Computed values

At the Boltzmann equation in r²SCAN, with Al's mass set to 127.6 level, MgAl2Te4 in I-4 (temperature: 300, mass of: Al, mass: 127.6) shows an orientation-averaged phonon thermal conductivity at 300 K from the Boltzmann transport equation using r²SCAN and a modified mass for one element of 4.42 W/(m·K), a r2SCAN Boltzmann-transport lattice thermal conductivity κl along the best-conducting direction at 300 K after mass substitution on one element of 5.57 W/(m·K), a lattice thermal conductivity along the least conductive direction at 300 K (BTE, r2SCAN, one element's atomic mass modified) of 3.84 W/(m·K), a κL,max/κL,min at 300 K (r²SCAN, BTE, mass of one element modified) of 1.45, a mean phonon thermal conductivity of the isotopically pure crystal at 300 K from the Boltzmann transport equation in r2SCAN, with the mass of one element altered of 4.48 W/(m·K) and a mean fractional linewidth ⟨Γ/ω⟩ at T = 300 K from the phonon BTE (r2SCAN, one element assigned a different mass) of 0.84 %.

At the Boltzmann equation in r²SCAN, with Cd's mass set to 24.3 level, Cd2SnGeP4 in I-4 (temperature: 300, mass of: Cd, mass: 24.3) shows an orientation-averaged phonon thermal conductivity at 300 K from the Boltzmann transport equation using r²SCAN and a modified mass for one element of 18.52 W/(m·K), a r2SCAN Boltzmann-transport lattice thermal conductivity κl along the best-conducting direction at 300 K after mass substitution on one element of 18.66 W/(m·K), a lattice thermal conductivity along the least conductive direction at 300 K (BTE, r2SCAN, one element's atomic mass modified) of 18.44 W/(m·K), a κL,max/κL,min at 300 K (r²SCAN, BTE, mass of one element modified) of 1.01, a mean phonon thermal conductivity of the isotopically pure crystal at 300 K from the Boltzmann transport equation in r2SCAN, with the mass of one element altered of 19.56 W/(m·K) and a mean fractional linewidth ⟨Γ/ω⟩ at T = 300 K from the phonon BTE (r2SCAN, one element assigned a different mass) of 1.10 %.

According to Boltzmann equation in r²SCAN+rVV10, with Li's mass set to 63.5, chalcopyrite LiInTe2 in I-42d (temperature: 300, mass of: Li, mass: 63.5) has an orientation-averaged phonon thermal conductivity at 300 K from the Boltzmann transport equation using r²SCAN and a modified mass for one element of 3.06 W/(m·K), a r2SCAN Boltzmann-transport lattice thermal conductivity κl along the best-conducting direction at 300 K after mass substitution on one element of 3.64 W/(m·K), a lattice thermal conductivity along the least conductive direction at 300 K (BTE, r2SCAN, one element's atomic mass modified) of 2.78 W/(m·K), a κL,max/κL,min at 300 K (r²SCAN, BTE, mass of one element modified) of 1.31, a mean phonon thermal conductivity of the isotopically pure crystal at 300 K from the Boltzmann transport equation in r2SCAN, with the mass of one element altered of 3.11 W/(m·K) and a mean fractional linewidth ⟨Γ/ω⟩ at T = 300 K from the phonon BTE (r2SCAN, one element assigned a different mass) of 1.34 %.